Computed values

1. Bi2GaO5 (space group C2/c): r²SCAN E_f -1.39 eV per atom
2. monoclinic Li₂CdSiSeSTe₂ (space group No. 8): PBEsol E_f -0.67 eV per atom
3. tetragonal CsAcTa₂O₇ (space group No. 123): r²SCAN mean Bader effective charge QB of Cs 0.90 e, mean Bader effective charge QB of Ac 2.31 e, mean Bader effective charge QB of Ta 2.96 e, mean Bader effective charge QB of O -1.30 e
4. hexagonal Ba₂SrIr₂O₉ (space group No. 194): HSE06 calculated energy gap 2.21 eV
5. orthorhombic Sc₃SiS₂ (space group No. 71), (1 0 5) facet: PBEsol workfunction 3.39 eV
6. rhombohedral MnHf(SO₄)₃ (space group No. 161): r²SCAN+U volume per atom 15.2 Å³/atom
7. orthorhombic Zr₂O (space group No. 60), (1 1 0) facet: r²SCAN workfunction 2.72 eV
8. cubic BaCa₃Pt (space group No. 221): r²SCAN magnetic polarization J 0.031 T, spin polarisation at the Fermi level -30 %
9. Cu3NbTeSe3 (space group R3m): r²SCAN electron DOS effective mass 2.4 m_0, CB effective density of states at 300 K 9.6e+19 cm⁻³, energy of the next conduction band above the lowest one 0.46 eV, effective mass of a hole (m*h) 0.70 m_0, hole DOS mass mdh 1.1 m_0, VB effective density of states at 300 K 2.7e+19 cm⁻³
10. chalcopyrite silver aluminum telluride: r²SCAN shear modulus of elasticity 17 GPa, modulus of elasticity in tension 47 GPa
11. triclinic Co(C₄H₆N₈)(N₃)₂ (space group No. 2): r²SCAN+rVV10 E_exf 22.1 meV/Å², energy per atom required to isolate a layer from the bulk 55 meV/atom, monolayer IP 4.49 eV, depth of the monolayer conduction band minimum below the vacuum level 3.28 eV
12. rhombohedral Rb₄NaCe₃Se₈ (space group No. 166): r²SCAN+rVV10 magnetic polarization J 0.023 T, spin polarisation at the Fermi level 100 %
13. orthorhombic In₃Ga₅P₂Sb₆ (space group No. 25), As-on-P substitution (AsP) (next to 2 Ga and 2 In), 1 in 4: GAM (remark: doubtful: it includes the strain energy of another functional's geometry) substitutional energy -0.21 eV
14. monoclinic BiMnO₃ (bismuth manganite) (space group No. 15), (0 0 1) facet, terminated by a half layer of O, with BiO beneath and, on the other side, terminated by a half layer of O, with Mn beneath: r²SCAN averaged surface energy E_surf 1.12 J/m2, average isotropic surface stress (positive = tensile) 0.6 N/m
15. triclinic K₂TaI₂Br₄ (space group No. 2): r²SCAN+rVV10 mean Bader effective charge QB of K 0.87 e, mean Bader effective charge QB of Ta 1.96 e, mean Bader effective charge QB of I -0.58 e, mean Bader effective charge QB of Br -0.63 e
16. AuAlTe2 (space group Ibam): r²SCAN+rVV10 average second-order on-site IFC of Au atoms 83 N/m, average second-order on-site IFC of Al atoms 132 N/m, average second-order on-site IFC of Te atoms 129 N/m
17. trigonal CeNi(PO₄)₂ (space group No. 164): r²SCAN+U hole effective mass mh* in the (001) plane 2.1 m_0, hole effective mass along the c axis 4.9 m_0
18. interface of Mg₀.₁₈₇₅Zn₀.₈₁₂₅O with ZnO on GaN(101̄0): HSE06 + spin-orbit coupling (remark: this method failed a lab check: barrier for holes) valence-band edge of Mg₀.₁₈₇₅Zn₀.₈₁₂₅O above that of ZnO -0.139 eV
19. hexagonal La₁₀In₃Sn₃ (space group No. 189): r²SCAN La 5d contribution to N(EF) in states per eV per La atom 0.57, La 4f contribution to N(EF) in states per eV per La atom 0.063, In 5s contribution to N(EF) in states per eV per In atom 0.008, In 5p contribution to N(EF) in states per eV per In atom 0.97, Sn 5s contribution to N(EF) in states per eV per Sn atom 0.012, Sn 5p contribution to N(EF) in states per eV per Sn atom 0.29
20. monoclinic Na₂AuF₈ (space group No. 12): r²SCAN magnetic polarization J 0.076 T
21. monoclinic Sr₂Pt₂Zn (space group No. 15): r²SCAN mean Sr Bader volume 19.4 Å3, mean Pt Bader volume 29.5 Å3, mean Zn Bader volume 19.9 Å3
22. tetragonal LaBiO₂Br₂ (space group No. 99): r²SCAN+rVV10 hull distance 25 meV/atom, cohesive energy 4.87 eV per atom, mass density 7.15 g/cm³, energy of formation including the spin-orbit interaction -2.217 eV per atom
23. elpasolite Rb₂NaAlF₆: r²SCAN specific heat cv at 298 K 0.637 kJ/(kg K)
24. rhombohedral FrRb₂Ag₃As₂ (space group No. 166): r²SCAN + spin-orbit coupling spin-orbit-induced spin splitting in the valence band 0.00 meV, valence-band linear Rashba/Dresselhaus spin-splitting coefficient 0.00 eV Å, conduction-band spin splitting Δc 0.00 meV, spin-splitting strength α in the conduction band 0.00 eV Å